r2SCAN+D3(BJ) gives neutral boron on the phosphorus site in orthorhombic B5N3P2 (#44) (vs. pure elements, 70 atoms/cell) (remark: doubtful: it includes the strain energy of another functional's geometry) a ΔEf of 0.82 eV.